At the PBEsol level, LaScAl2O6 [I-42m] shows a cell volume of 202.0 Å³, a number of atoms in the cell of 20 and a volume per atom of 10.10 Å³.
According to MACE-MPA-0 (machine-learned potential), MnCr2SnO6 [R3] has a unit-cell volume (hexagonal axes) of 339.4 Å³, a number of atoms in the cell of 30 and a volume per atom of 11.31 Å³.
According to SCAN+rVV10, NbPtSe3Te [Cm] has a unit cell volume of 282.3 Å³ and a number of formula units Z of 2.
At the r²SCAN level, Rh3In2Sn2 [R-3m] shows a conventional cell volume (hexagonal axes) of 386.8 Å³, a number of formula units Z of 3 and a volume per atom of 18.42 Å³.
According to MACE-MPA-0 (machine-learned potential), ZrCrN2 [P4/mmm] has a unit-cell volume (Z = 1) of 42.94 Å³.
At the MACE-MPA-0 (machine-learned potential) level, Ag3AlS4 [I-42m] shows a volume of the unit cell of 360.5 Å³ and a number of atoms in the cell of 16.
At the PET-MAD-S 1.6 (machine-learned potential) level, CaPdAuZn [R3m] shows a unit cell volume (hexagonal axes, Z = 3) of 245.1 Å³.
At the r²SCAN level, Hf4ZnAlO2 [P-6m2] shows a conventional cell volume of 122.9 Å³, a number of atoms in the cell of 8 and a volume per atom of 15.36 Å³.
According to LDA, SnPbSe2 [P4/nmm] has a unit cell volume of 211.1 Å³ and a number of atoms in the cell of 8.
At the r²SCAN+rVV10 level, La2Ni7Al3 [P2/m] shows a cell volume V (Z = 1) of 180.8 Å³.
At the r²SCAN level, Li2VO2F [C2/m] shows a unit cell volume of 198.6 Å³ and a number of atoms in the cell of 24.
According to HSE06, MgHg2S3 [Cm] has a unit cell volume (Z = 4) of 595.5 Å³ and a volume per atom of 24.81 Å³.